Simulation summary

MgAl2VO6 (P1), evaluated at temperature T = 300 K by r2SCAN+U → phonon frequency below which 50% of the heat is carried 115 cm-1, phonon frequency below which 90% of the heat is carried 255 cm-1
La5AuGa4 (P4/mmm) by r²SCAN → electronic density of states at the Fermi level N(E_F) 0.68 per eV per atom
Pd5PtGa2 (Pbam) by r²SCAN → calculated bandgap energy 0.00 eV
KLuBeF6 (P21/m) by HSE → calculated direct gap E_g^dir 9.97 eV, calculated electronic band gap E_g with SOC included 9.79 eV, calculated minimum vertical band gap in the presence of SOC 9.94 eV